{"compound": "MgNaSbS3", "space_group": "No. 11", "method": "HSE06", "calculated band gap [eV]": 1.95}
{"compound": "Na2MgB4N4H20", "space_group": "I41/a", "system": "holes", "method": "r²SCAN+SOC", "remark": "The holes are so heavy that they may hop rather than move in bands, which the calculation assumes", "Seebeck coefficient at 300 K (doping 1e+18 per cm³) [μV/K]": 766, "Seebeck coefficient at 300 K (doping 1e+19 per cm³) [μV/K]": 568, "Seebeck coefficient at 300 K (doping 1e+20 per cm³) [μV/K]": 369, "Seebeck coefficient at 300 K (doping 1e+21 per cm³) [μV/K]": 171}
{"compound": "Zn5Ni", "space_group": "No. 189", "method": "r2SCAN", "resistivity times mean free path along worst axis [×10⁻¹⁶ Ω m²]": 8.90}
{"compound": "tetragonal lanthanum oxide fluoride", "method": "r2SCAN", "bulk over shear modulus": 2.20, "longitudinal sound speed [km/s]": 5.55, "transverse sound speed [km/s]": 2.95, "mean sound speed [km/s]": 3.30, "Debye temperature [K]": 388, "minimum lattice thermal conductivity [W/(m K)]": 1.0}
{"compound": "Mg6Si2N", "space_group": "No. 225", "method": "r2SCAN", "superconducting temperature at other mu star (0.10) [K]": 1.9, "superconducting temperature at other mu star (0.16) [K]": 0.41}
{"compound": "double perovskite NaCs2SbCl6", "space_group": "No. 225", "system": "neutral missing chlorine atom, 40 atoms/cell", "method": "r2SCAN", "net spin moment of the cell [μB]": 1, "largest spin moment on one atom [μB]": 0.385}
{"compound": "β-trisilicon tetranitride", "space_group": "No. 176", "system": "defect pair of a missing silicon atom and the oxygen interstitial", "method": "PBE0", "remark": "v_Si–O_i(+2) can rearrange into a lower defect; v_Si–O_i(0) can rearrange into a lower defect; v_Si–O_i can rearrange into a lower defect", "transition level above valence band (+2/0) [eV]": 1.30}
{"compound": "RhCo2YSi2", "space_group": "No. 74", "method": "r2SCAN", "field gradient Vzz (Y) [×10²¹ V/m²]": 5.35, "field gradient's asymmetry (Y)": 0.07, "field gradient Vzz (Co) [×10²¹ V/m²]": 2.30, "field gradient's asymmetry (Co)": 0.17, "quadrupole coupling size (Co) [MHz]": 23.4, "highest NQR line (Co) [MHz]": 4.99}
{"compound": "Ca2AlGe2", "space_group": "C2/m", "method": "r2SCAN", "energy of formation [eV/atom]": -0.60}
{"compound": "Mn2SrS4", "space_group": "No. 43", "method": "r²SCAN+SOC", "magnetic anisotropy constant [MJ/m³]": 0.60, "magnetic anisotropy energy [meV per magnetic atom]": 0.29}
{"compound": "corundum aluminum(III) oxide", "system": "migration of the F_O–v_O pair, q = +1", "method": "CCSD(T) embedded in RPA+", "remark": "At the highest saddle the closed shell isn't the lowest electronic state; this method missed its lab check", "migration barrier (in all three dimensions) [eV]": 4.87}
{"compound": "chalcopyrite SnBeAs2", "method": "the study of doping limits (r²SCAN, against HSE06's band edges)", "n-type doping limit below the conduction-band bottom [eV]": 0.08, "p-type doping limit above the valence-band top [eV]": -0.36}
{"compound": "TiMgCsF6", "space_group": "No. 74", "method": "r²SCAN+U", "hole mass (along b) [m_e]": 13}
{"compound": "Rb2TiCl5", "space_group": "P4/mmm", "method": "rMS-RPBEl", "density of states within about 0.4 eV of the Fermi level [states/eV per atom]": 0.270, "spin polarisation near the Fermi level [%]": 100, "largest spin moment on one atom [μB]": 0.887}
{"compound": "CoFrS2", "space_group": "No. 71", "method": "r²SCAN+rVV10", "states at Fermi level with spin-orbit coupling [per eV per atom]": 0.27}
{"compound": "Ta2PbKO6", "space_group": "No. 225", "system": "uniaxially strained by +2% along [110], zero transverse strain", "method": "r2SCAN", "mean distance to the nearest neighbour [Å]": 2.187, "shortest distance from Pb to its first shell of neighbours [Å]": 2.846, "longest distance from Pb to its first shell of neighbours [Å]": 2.903}
{"compound": "ordered HgSe0.5S0.5(0001) slab", "space_group": "No. 156", "system": "top layer Hg, then S and, on the other side, top layer Se, then Hg", "method": "r²SCAN+rVV10", "mean surface energy [J/m²]": 0.66, "mean tensile surface stress averaged over directions [N/m]": -0.6}
{"compound": "Ni7Y2P4", "space_group": "No. 31", "method": "r2SCAN", "mean Bader charge (Y) [e]": 1.75, "mean Bader charge (Ni) [e]": -0.05, "mean Bader charge (P) [e]": -0.78}
{"compound": "C11H16O5", "space_group": "P-1", "method": "r²SCAN+rVV10", "electron density of states mass [m_e]": 11, "effective density of conduction states at 300 K [per cm³]": 9.5e+20, "distance to the next conduction band [eV]": 0.01, "hole mass [m_e]": 18, "hole density of states mass [m_e]": 14, "effective density of valence states at 300 K [per cm³]": 1.3e+21}
{"compound": "hydrophilite (calcium dichloride)", "method": "PBE", "energy of formation [eV/atom]": -2.44, "measured": "formation enthalpy -190 kcal/mol"}
{"compound": "VSbO5", "space_group": "No. 129", "method": "r²SCAN+D3(BJ)", "mean electron mass [m_e]": 1.48}
{"compound": "YPS", "space_group": "No. 129", "method": "r2SCAN", "electrons per atom (filled shells, Y 4d)": 1.9, "electrons per atom (filled shells, P 3p)": 3.5, "electrons per atom (filled shells, S 3p)": 4.7, "band centre from the Fermi level (filled shells, S 3p) [eV]": -2.68}
{"compound": "TaCu3Zn2", "space_group": "P4/mmm", "method": "r2SCAN", "absorption of a small sphere in water (400 to 700 nm) [μm²/μm³]": 23, "absorption of a small sphere in water (700 to 1350 nm) [μm²/μm³]": 2.4}
{"compound": "potassium hexafluoroosmate(V) (KOsF6)", "space_group": "No. 148", "method": "HSE06", "electronic permittivity": 2.25, "refractive index": 1.50, "birefringence": 0.023, "reflectance below the gap": 0.040, "electronic polarisability [Å³ per formula unit]": 8.24}
{"compound": "SrLaGa3O7", "space_group": "Cmm2", "system": "holes", "method": "r²SCAN+SOC", "highest power factor over relaxation time (300 K) [×10¹⁰ W/(m K² s)]": 7.0}
{"compound": "LiNbO3-type lithium metatantalate", "system": "substitutional bismuth on the lithium site, 12.5% Bi doping", "method": "r2SCAN", "lattice constant a [Å]": 5.282, "lattice constant c [Å]": 13.78, "mean distance from the doped site to its 6 nearest neighbours [Å]": 2.388, "change in volume per atom [%]": 5.571}
{"compound": "AlNaCs2P2", "space_group": "No. 72", "method": "r²SCAN+rVV10 shifted to the HSE06 gap", "calculated onset above band gap [eV]": 0.32, "onset of direct absorption at 10 per μm [eV]": 3.09, "direct absorption at 589 nm [per μm]": 0.00, "efficiency of an ideal solar cell 0.5 μm thick by direct absorption [%]": 9.7}
{"compound": "ScMg3Ag2", "space_group": "P63/mmc", "method": "r2SCAN", "states at the Fermi level [per eV per atom]": 0.63}
{"compound": "GaCuMg", "space_group": "No. 189", "system": "at the lattice parameters of MgCuAl", "method": "PBEsol", "density of states within about 0.2 eV of the Fermi level [states/eV per atom]": 0.337}
{"compound": "Mo2AgRb3O8", "space_group": "No. 164", "method": "HSE06", "calculated band gap [eV]": 5.01}
{"compound": "Ta4ScC4", "space_group": "No. 87", "method": "r2SCAN", "states at the Fermi level [per eV per atom]": 0.18}
{"compound": "MgPt2La2", "space_group": "No. 12", "method": "r2SCAN", "density of states within about 0.4 eV of the Fermi level [states/eV per atom]": 0.703}